Simulation summary

Compound; Space group; Functional; Result
V2PtC; R-3m; DFT (r2SCAN); resistivity × MFP, worst axis 23.4 ×10⁻¹⁶ Ω m²
NiPt₆Ga₂; C2/m; DFT (r2SCAN); resistivity × MFP, worst axis 31.6 ×10⁻¹⁶ Ω m²
Zr2CuGa3; Cm; DFT (r2SCAN); resistivity × MFP, worst axis 31.3 ×10⁻¹⁶ Ω m²
ScZr₂Cu; Immm; DFT (r2SCAN); resistivity × MFP, worst axis 18.3 ×10⁻¹⁶ Ω m²
Ti₃TaRu₄; I4/mmm; DFT (r2SCAN); resistivity × MFP, worst axis 16.0 ×10⁻¹⁶ Ω m²
HfPd₆Zn; P4/mmm; DFT (r2SCAN); resistivity × MFP, worst axis 15.5 ×10⁻¹⁶ Ω m²
Cu2Au3Zn4; Immm; DFT (r2SCAN); resistivity × MFP, worst axis 9.80 ×10⁻¹⁶ Ω m²
SrInAl; C2/m; DFT (r2SCAN); resistivity × MFP, worst axis 66.2 ×10⁻¹⁶ Ω m²
ZrTi3C2Sb2; P3m1; DFT (r2SCAN); resistivity × MFP, worst axis 20.9 ×10⁻¹⁶ Ω m²
RbBaCrS₄; P2₁/m; r2SCAN+rVV10; "resistivity × MFP, worst axis 281 ×10⁻¹⁶ Ω m²; transport spin polarization Pt 100 %"
Co₄Ir₅; I4/mmm; DFT (r2SCAN); resistivity × MFP, worst axis 15.2 ×10⁻¹⁶ Ω m²
Ca3Ag4Ge4; Immm; DFT (r2SCAN); resistivity × MFP, worst axis 22.9 ×10⁻¹⁶ Ω m²
Pd2Pt5Cu2; C2/m; DFT (r2SCAN); resistivity × MFP, worst axis 11.7 ×10⁻¹⁶ Ω m²
Y₃Ag₂Zn₂; C2/m; DFT (r2SCAN); resistivity × MFP, worst axis 37.9 ×10⁻¹⁶ Ω m²
MoFeIr₂; I4/mmm; DFT (r2SCAN); "resistivity × MFP, worst axis 8.93 ×10⁻¹⁶ Ω m²; transport spin polarization Pt -7 %"
VFe₂Pd₈; C2/m; DFT (r2SCAN); "resistivity × MFP, worst axis 23.3 ×10⁻¹⁶ Ω m²; transport spin polarization Pt 47 %"
Li₃PmBi₂; P-3m1; DFT (r2SCAN); resistivity × MFP, worst axis 745 ×10⁻¹⁶ Ω m²
ScRu₂Si; P4/mmm; DFT (r2SCAN); resistivity × MFP, worst axis 11.6 ×10⁻¹⁶ Ω m²
TmCo₃B₂; P6/mmm; DFT (r2SCAN); "resistivity × MFP, worst axis 25.7 ×10⁻¹⁶ Ω m²; transport spin polarization Pt 22 %"
Ti₅Sn₂; C2/m; DFT (r2SCAN); resistivity × MFP, worst axis 37.3 ×10⁻¹⁶ Ω m²
Zr₃CoNiCuAl₃; P-6; DFT (r2SCAN); resistivity × MFP, worst axis 171 ×10⁻¹⁶ Ω m²
Ba₃Au₂Ga₄; C2/m; DFT (r2SCAN); resistivity × MFP, worst axis 73.6 ×10⁻¹⁶ Ω m²
ZrPd2Pt5; I4/mmm; DFT (r2SCAN); resistivity × MFP, worst axis 20.4 ×10⁻¹⁶ Ω m²
Sc₂AgAu₄Al; R-3m; DFT (r2SCAN); resistivity × MFP, worst axis 12.8 ×10⁻¹⁶ Ω m²
Mg₃Pd₂In₂; R-3m; DFT (r2SCAN); resistivity × MFP, worst axis 35.3 ×10⁻¹⁶ Ω m²
Ba2Pd5B4; C2/m; DFT (r2SCAN); resistivity × MFP, worst axis 72.9 ×10⁻¹⁶ Ω m²
Y₆Se₂S₃; R-3m; DFT (r2SCAN); "resistivity × MFP, worst axis 27.6 ×10⁻¹⁶ Ω m²; transport spin polarization Pt 2 %"
YMgSe₂; R3m; DFT (r2SCAN); "resistivity × MFP, worst axis 628 ×10⁻¹⁶ Ω m²; transport spin polarization Pt 22 %"
La₄Ni₆Al₂₃; C2/m; DFT (r2SCAN); resistivity × MFP, worst axis 50.7 ×10⁻¹⁶ Ω m²
Ti₂Ag; I4/mmm; DFT (r2SCAN); resistivity × MFP, worst axis 17.9 ×10⁻¹⁶ Ω m²
Nb₆CP₂; P2₁/c; DFT (r2SCAN); resistivity × MFP, worst axis 28.2 ×10⁻¹⁶ Ω m²
SrNiCu; P-6m2; DFT (r2SCAN); resistivity × MFP, worst axis 30.9 ×10⁻¹⁶ Ω m²